Calculated properties

Within hybrid DFT (HSE06), the (001) face of Ba$_2$OTe (P4/nmm) (top layer Ba, then Te, from the bulk band edges) is found to have an E$_{vac}$ − E$_{CBM}$ of 1.83 eV.
Within hybrid DFT (HSE06), Cd$_2$GeSiAs$_4$ (I$\bar{4}$) is found to have a lowest Γ-point phonon frequency excluding acoustic modes (imaginary reported as negative) of 50.82 cm⁻¹.
InClF₂ (P4₂/mnm, #136) was studied in r2SCAN shifted to the HSE06 gap, where its refractive index at 589 nm (E ⊥ c) equals 1.66 and its refractive index n$_c$ at 589 nm equals 1.72.
Within hybrid DFT (HSE06), HfSnSi$_4$O$_{12}$ (C2/c) is found to have a theoretical direct band gap of 5.44 eV.
Y$_3$PtO (yttrium platinum oxide) (Cmcm) was studied in DFT (r2SCAN), where its real permittivity ε′ at 633 nm equals -1.6 and its Im(ε) at 633 nm equals 13.
Hg$_3$Mg$_5$S$_7$Se (P3m1) (biaxially strained by +1% in the (0001) plane) was studied in SevenNet-l3i5 (machine-learned potential), where its energy difference ΔE with respect to the unstrained lattice equals 1.359 meV per atom and its average of the two in-plane principal stresses (tension taken as positive) equals 0.863 GPa.
Within r2SCAN+U, Na$_3$MoF$_6$ (sodium molybdenum fluoride) (P2$_1$/c) is found to have a formation energy from the elements of -2.96 eV/atom.
Within DFT (r2SCAN), GaAl4P2As3 (I-4m2) is found to have a volume of 21.9 A^3/atom.
Within r2SCAN+rVV10, C$_{17}$H$_{10}$AgF$_5$N$_4$O$_2$ (P$\bar{1}$) is found to have a theoretical E$_{gap}$ of 1.69 eV.
Ca$_2$Cu$_3$ZnSi$_4$ (calcium copper zinc silicide) (P$\bar{4}$m2) was studied in DFT (r2SCAN), where its plasma energy equals 5.08 eV, its v$_F$,rms equals 7.29 ×10⁵ m/s, its ρλ equals 14.4 ×10⁻¹⁶ Ω m², its smallest intraband plasma frequency equals 4.01 eV, its maximum plasma energy ħω_p equals 5.53 eV and its product of resistivity and electron mean free path along the most favourable axis equals 12.4 ×10⁻¹⁶ Ω m².
Within DFT (r2SCAN), In8GaSn2 (Immm) is found to have a DOS at E$_F$ of 0.41 per eV per atom.
Within DFT (r2SCAN), the Ti-In-Bi compound Ti$_8$InBi$_2$ (C2/m) is found to have a mean Ti Bader volume of 15.5 Å^3, a mean In Bader volume of 26.0 Å^3 and a mean Bi Bader volume of 29.9 Å^3.
Within DFT (r2SCAN), Hf$_2$BiAs (hafnium bismuth arsenide) (P6$_3$/mmc) is found to have an interband contribution to ε$_2$ at 3 eV of 19 and an interband contribution to ε$_2$ at 5 eV of 10.
Rb2Ag2TiSe4 (C222) was studied in r2SCAN+rVV10, where its theoretical direct band gap equals 1.78 eV.
Within r2SCAN+U, V2Sb2O7 (P21/c) (remark: the magnetic order is undecided) is found to have a magnetization M of 0.00 μ_B/atom.
Within PBEsol + SOC, Ca6Sn2ON (Fm-3m) is found to have a critical temperature for superconductivity with Coulomb parameter μ* = 0.10 of 0.00 K and a critical temperature for superconductivity with Coulomb parameter μ* = 0.16 of 0.00 K.
Within SCAN, a neutral Al vacancy (VAl) (site 3 of 4) in InAl$_2$Sb$_3$ (indium aluminum antimonide) (Pm) (24-atom supercell, elemental reference states) (remark: doubtful: it includes the strain energy of another functional's geometry) is found to have a formation enthalpy of 2.55 eV.
CaAgF$_3$ (calcium silver fluoride) (Pnma) was studied in r2SCAN shifted to the HSE06 gap, where its long-wavelength limit of the optical refractive index n$_∞$ equals 1.56, its optical permittivity ε$_{opt}$ equals 2.43, its RI at 589 nm equals 1.57, its birefringence in the long-wavelength limit equals 0.007, its birefringence at 589 nm equals 0.008 and its ν$_d$ equals 61.
Within hybrid DFT (HSE06), SrAgP$_3$O$_9$ (P$\bar{1}$) is found to have a theoretical E$_{gap}$ of 5.07 eV.
Pb$_4$SSe$_2$Te (R3m) was studied in TM (remark: doubtful: it includes the strain energy of another functional's geometry), where its formation energy from the elements equals -0.52 eV/atom.
Within DFT (r2SCAN), the Mn-Co-Ga compound MnCo$_3$Ga$_2$ (Cmmm) is found to have a volume of 11.8 A^3/atom.
the Mo-Au compound MoAu$_4$ (C2/m) (biaxially strained by -1% in the (010) plane) was studied in PET-OMat-S (machine-learned potential), where its volume equals 17.4 A^3/atom.
Rb$_2$PtSe$_2$ (rubidium platinum selenide) (Immm) was studied in r2SCAN+rVV10, where its electron density-of-states effective mass equals 2.5 mₑ, its effective density of states in the conduction band at 300 K equals 9.7e+19 per cm³, its energy separation to the next conduction band equals 2.07 eV, its effective mass of holes equals 1.4 mₑ, its hole density-of-states effective mass equals 2.4 mₑ and its effective density of states in the valence band at 300 K equals 9.3e+19 per cm³.
La$_5$AgSe$_8$ (lanthanum silver selenide) (I$\bar{4}$) was studied in r2SCAN + SOC, where its intrinsic Seebeck coefficient at 900 K equals -243 μV/K.
Within hybrid DFT (HSE06), SnF$_4$ (tin fluoride) (I4$_1$/amd) is found to have a theoretical direct band gap of 5.73 eV, a theoretical energy gap including spin-orbit interaction of 5.73 eV and a theoretical direct gap E$_g$,dir with spin-orbit coupling included of 5.73 eV.
Within r2SCAN+U, AgCu$_6$VMo$_5$O$_{24}$ (P1) is found to have a volume of 13.9 A^3/atom.
the Be-Zr-Ir-Al compound BeZrIrAl (F$\bar{4}$3m) was studied in DFT (r2SCAN), where its hole conductivity effective mass (directional harmonic mean) equals 0.469 mₑ, its Voigt–Reuss–Hill shear modulus equals 58.33 GPa, its VRH Young's modulus equals 157.6 GPa, its elastic tensor component C$_{11}$ equals 218.3 GPa and its elastic tensor component C$_{12}$ equals 154.6 GPa.
Within DFT (r2SCAN), the Ni-Pt compound Ni$_7$Pt$_5$ (P2) is found to have an occupation n_3d per Ni atom of 8.7, an occupation n_5d per Pt atom of 9.0 and a centroid of the occupied Pt 5d PDOS (E$_F$ = 0) of -3.85 eV.
AgBS2O8 (P4/ncc) was studied in DFT (r2SCAN), where its optical permittivity ε$_{opt}$ equals 2.78, its ionic part of the relative permittivity equals 6.81, its refraction index equals 1.67, its linear birefringence equals 0.000, its reflectance R (hν < E$_g$) equals 0.062 and its clamped-ion polarisability equals 12.2 Å³ per formula unit.
Within DFT (r2SCAN), the (20$\bar{1}$) face of Pd$_3$Te$_4$ (palladium telluride) (C2/m) (top layer Te, then Pd) is found to have a mean of the two principal surface stresses (tension positive) of 1.1 N/m.
Within DFT (r2SCAN), AgPd2Te3 (P-3m1) is found to have a silver electric field gradient (V$_{zz}$) of -1.95 ×10²¹ V/m², an EFG asymmetry parameter η at the Ag site of 0.00, a tellurium electric field gradient (V$_{zz}$) of 13.5 ×10²¹ V/m² and an EFG asymmetry parameter η at the Te site of 0.84.
Within DFT (PBEsol), the (101) surface of Mg2Hg (Pnma) is found to have a surface energy γ of 0.78 J m⁻².